Calculated properties

Q: What does r²SCAN+U+rVV10 give for PdFe₂KI₈ (P1̄, triclinic)?
A: The unsigned on-site spin magnetic moment (Fe, w/ SOC) is 3.55 μ_B and the unsigned on-site spin magnetic moment (Pd, w/ SOC) is 0.39 μ_B.

Task: estimate the r2SCAN result for OsEr₃ (Pnma, orthorhombic).
Answer: compression modulus 73 GPa

Task: estimate the r2SCAN result for Ni₂FeCr (I4̄m2, tetragonal).
Answer: Vzz at the Cr nucleus -0.77 ×10²¹ V/m², EFG asymmetry (Cr) 0.00, absolute value of eQV_zz/h at the chromium nucleus 2.79 MHz, max. NQR freq. (Cr) 1.39 MHz, Vzz at the Fe nucleus -1.15 ×10²¹ V/m² and EFG asymmetry (Fe) 0.00

Q: What does r²SCAN+rVV10 give for Bi2VTe5 (P-1)?
A: The theoretical density is 7.15 g/cm3, the E_compound − E_competing phases is 51 meV/atom, the cohesion energy is 3.14 eV per atom and the N(EF) is 0.15 per eV per atom.

Q: What does r²SCAN+D3(BJ) give for a neutral vacant Br site (VBr) in RhAg₂Br₆ (P3̄1m, trigonal) (supercell of 27 atoms)?
A: The average outward breathing displacement of the defect's nearest neighbours is 0.072 Å and the greatest distance moved by any host atom is 0.142 Å.

Task: estimate the HSE06+D3 result for WAlO₅ (C222₁, orthorhombic).
Answer: computed bandgap 1.5 eV

Q: What does r2SCAN give for PdLa₄O₇ (C2/m, monoclinic)?
A: The compression modulus is 127 GPa.

Task: estimate the r2SCAN result for MoNi2Ir (I-4m2).
Answer: DOS at EF 0.78 per eV per atom